4H-stannic sulfide (P63mc)
functional: HSE06 with spin-orbit coupling
CB-edge spin splitting Δc from HSE06: 0.000 meV
linear spin-splitting coefficient at the conduction band minimum (HSE06): 0.02 eV Å

AlHgSbTe (Pmm2)
functional: HSE06 with spin-orbit coupling
CB-edge spin splitting Δc from HSE06: 54 meV
linear spin-splitting coefficient at the conduction band minimum (HSE06): 2.91 eV Å
Rashba contribution to the spin texture at the conduction band edge (HSE06): 49 %
proportion of conduction band edge spin polarization along one axis, HSE06 hybrid functional: 100 %
overall uniaxial spin fraction at the conduction band minimum in HSE06: 100 %
valley splitting energy at the top of the valence band with the HSE06 hybrid functional: 0.000 meV